1. In2Cu2Te3S (space group C2): r2SCAN+rVV10 V/N 27 Å³/atom
2. Mn2PbTlCl8 (space group P-3): HSE06 largest unsigned sphere-projected magnetic moment among manganese sites 4.21 Bohr magnetons, largest unsigned sphere-projected magnetic moment among lead sites 0.15 Bohr magnetons
3. AuPS2 (space group Pm): HSE06+D3 lowest q = 0 optical phonon frequency ν_opt (minus sign if imaginary) 104.6 cm^-1
4. MnEuSbF (space group P4/nmm): r²SCAN V_zz(Eu) 6.06 ×10²¹ V/m², Eu quadrupolar asymmetry parameter η_Q 0.22, absolute value of the nuclear quadrupole coupling constant of europium 132 MHz, highest zero-field quadrupole resonance frequency of the Eu nuclei 39.3 MHz, V_zz(Mn) 0.77 ×10²¹ V/m², Mn quadrupolar asymmetry parameter η_Q 0.32
5. Al2Zn3Ag2 (space group C2/m): r²SCAN NN Zn–Zn separation 2.54 Å, shortest Zn–Al bond length 2.64 Å, shortest Ag–Zn bond length 2.73 Å
6. MgCa2As2 (space group Cmc2_1), free holes: r2SCAN + SOC largest ratio of power factor to scattering time at 600 K with a thermopower of at least 100 μV/K in magnitude 18 ×10¹⁰ W/(m K² s)
7. Y5CS5 (space group C2/m): r²SCAN product of resistivity and electron mean free path along the least favourable axis 43.5 ×10⁻¹⁶ Ω m²
8. germyl chloride (space group Cmc2_1): r2SCAN+rVV10 distance to the convex hull 46 meV/atom, energy of cohesion 2.72 eV/atom, crystallographic density D_x 2.37 g cm⁻³
9. PtCoO2(01-12)/BaSe(100) interface: r2SCAN+rVV10 with HSE06 band edges (remark: this method failed a lab check: a barrier's change between two metals on one substrate) Schottky barrier Φ_n 1.37 eV, Schottky barrier Φ_p 1.30 eV
10. fergusonite lutetium niobate (space group C2/c), substitutional F impurity at the O site, site 8f at 0.17 0.29 0.66, in the growth that favours it most: r2SCAN with HSE06 band edges (remark: further charges may be stable) defect formation energy at the valence band maximum (q = +1) -3.12 eV, defect formation energy at the valence band maximum (q = 0) 0.92 eV
11. Pd4Ca3Ge2 (space group C2/m): r²SCAN real part of the relative permittivity at 633 nm -6.6, optical dielectric constant (imaginary part, 633 nm) 9.4
12. Ga7Fe9O24 (space group P1): r2SCAN+U shifted to the HSE06 gap lowest photon energy with direct absorption coefficient α_dir ≥ 1 μm⁻¹ 3.65 eV, calculated absorption onset energy minus bandgap 0.29 eV, lowest photon energy with direct absorption coefficient α_dir ≥ 10 μm⁻¹ 3.94 eV, direct absorption coefficient at 589 nm 0.00 per μm, photovoltaic efficiency limit of a 0.5 μm film from direct optical transitions 0.7 %
13. Zn2MnCaBaAs2O2 (space group I4mm): r²SCAN net spin moment 0.5 μB per atom
14. InBi2AgS5 (space group Cmc2_1), substitutional Ni impurity at the In site, in the growth that favours it most: r2SCAN with HSE06 band edges defect formation energy at the valence band maximum (q = +1) 0.93 eV, defect formation energy at the valence band maximum (q = 0) 1.02 eV, defect formation energy at the valence band maximum (q = -1) 1.34 eV, defect formation energy at the valence band maximum (q = -2) 2.83 eV, defect formation energy at the valence band maximum (q = -3) 4.57 eV
15. SnCuLa3Se3 (space group Cc), neutral Cu vacancy, Cu-rich: r²SCAN formation energy 0.2 eV
16. Pd8Mn2S (space group P4/mmm): r²SCAN density of states at the Fermi level 0.44 per eV per atom